First-principles data

1. amorphous InGaZnO4, Ir on Ga's site: HSE06 hybrid DFT (remark: this method failed its lab check; a learned potential made the glass) CTL standard deviation across sites, (+2/+1), relative to E_VBM 0.23 eV, CTL standard deviation across sites, (+1/0), relative to E_VBM 0.05 eV
2. non-crystalline Si33.33O66.67, H interstitial: HSE06 hybrid DFT (remark: this method failed its lab check; a learned potential made the glass; HSE06 spreads holes too much in silica) CTL standard deviation across sites, (+1/0), relative to E_VBM 0.20 eV, CTL standard deviation across sites, (0/-1), relative to E_VBM 0.43 eV, CTL standard deviation across sites, (+1/-1), relative to E_VBM 0.21 eV
3. amorphous In2O3, S on O's site: HSE06 hybrid DFT (remark: this method failed its lab check; a learned potential made the glass; often metastable) CTL standard deviation across sites, (+2/+1), relative to E_VBM 0.31 eV
4. non-crystalline La18.18Si18.18O63.64, Pt interstitial: HSE06 hybrid DFT (remark: this method failed its lab check; a learned potential made the glass) CTL standard deviation across sites, (+2/0), relative to E_VBM 0.23 eV
5. amorphous Sc2O3, Br on O's site: HSE06 hybrid DFT (remark: this method failed its lab check; a learned potential made the glass) CTL standard deviation across sites, (+1/0), relative to E_VBM 0.12 eV, CTL standard deviation across sites, (0/-1), relative to E_VBM 0.11 eV
6. non-crystalline Hf33.33O66.67, Ru interstitial: HSE06 hybrid DFT (remark: this method failed its lab check; a learned potential made the glass) CTL standard deviation across sites, (+4/+3), relative to E_VBM 0.30 eV, CTL standard deviation across sites, (+3/+2), relative to E_VBM 0.21 eV, CTL standard deviation across sites, (+2/+1), relative to E_VBM 0.24 eV, CTL standard deviation across sites, (+1/0), relative to E_VBM 0.17 eV, CTL standard deviation across sites, (+2/0), relative to E_VBM 0.13 eV
7. amorphous HfAl2O5, interstitial N: HSE06 hybrid DFT (remark: this method failed its lab check; a learned potential made the glass) CTL standard deviation across sites, (+1/0), relative to E_VBM 0.32 eV, CTL standard deviation across sites, (0/-1), relative to E_VBM 0.46 eV, CTL standard deviation across sites, (-1/-2), relative to E_VBM 0.35 eV, CTL standard deviation across sites, (-2/-3), relative to E_VBM 0.26 eV, CTL standard deviation across sites, (+1/-1), relative to E_VBM 0.35 eV, CTL standard deviation across sites, (-1/-3), relative to E_VBM 0.24 eV
8. non-crystalline La20Al20O60, substitutional Pb on the Al site: HSE06 hybrid DFT (remark: this method failed its lab check; a learned potential made the glass) CTL standard deviation across sites, (+1/0), relative to E_VBM 0.21 eV, CTL standard deviation across sites, (0/-1), relative to E_VBM 0.20 eV, CTL standard deviation across sites, (+1/-1), relative to E_VBM 0.17 eV
9. amorphous Ge2As3Se5, holes trapped by the film itself: HSE06 hybrid DFT (remark: this method missed its lab check; a learned potential made the glass) CTL standard deviation across sites, (+2/+1), relative to E_VBM 0.17 eV, CTL standard deviation across sites, (+1/0), relative to E_VBM 0.11 eV, CTL standard deviation across sites, (+2/0), relative to E_VBM 0.06 eV
10. non-crystalline La40O60, Al interstitial: HSE06 hybrid DFT (remark: this method failed its lab check; a learned potential made the glass; the carrier often lies away from the defect) CTL standard deviation across sites, (+3/+2), relative to E_VBM 0.47 eV, CTL standard deviation across sites, (+2/+1), relative to E_VBM 0.36 eV
11. non-crystalline Zr33.33O66.67, substitutional Ta on the Zr site: HSE06 hybrid DFT (remark: this method failed its lab check; a learned potential made the glass) CTL standard deviation across sites, (+1/0), relative to E_VBM 0.14 eV, CTL standard deviation across sites, (0/-1), relative to E_VBM 0.15 eV, CTL standard deviation across sites, (+1/-1), relative to E_VBM 0.04 eV
12. amorphous TeO2, interstitial N: HSE06 hybrid DFT (remark: this method failed its lab check; a learned potential made the glass) CTL standard deviation across sites, (+1/0), relative to E_VBM 0.26 eV, CTL standard deviation across sites, (0/-1), relative to E_VBM 0.38 eV, CTL standard deviation across sites, (-2/-3), relative to E_VBM 0.21 eV, CTL standard deviation across sites, (+1/-1), relative to E_VBM 0.20 eV, CTL standard deviation across sites, (-1/-3), relative to E_VBM 0.22 eV, CTL standard deviation across sites, (0/-3), relative to E_VBM 0.16 eV
13. non-crystalline Ti33.33O66.67, Pt interstitial: HSE06 hybrid DFT (remark: this method failed its lab check; a learned potential made the glass) CTL standard deviation across sites, (+3/+2), relative to E_VBM 0.19 eV, CTL standard deviation across sites, (+2/+1), relative to E_VBM 0.35 eV, CTL standard deviation across sites, (+1/0), relative to E_VBM 0.21 eV, CTL standard deviation across sites, (+2/0), relative to E_VBM 0.21 eV
14. non-crystalline Sn33.33O66.67, Mg interstitial: HSE06 hybrid DFT (remark: this method failed its lab check; a learned potential made the glass; only 3 of 6 sites gave a value; the carrier often lies away from the defect) CTL standard deviation across sites, (+1/0), relative to E_VBM 0.07 eV
15. non-crystalline Si40N40O20, substitutional Co on the Si site: HSE06 hybrid DFT (remark: this method failed its lab check in oxides; a learned potential made the glass) CTL standard deviation across sites, (-1/-2), relative to E_VBM 0.53 eV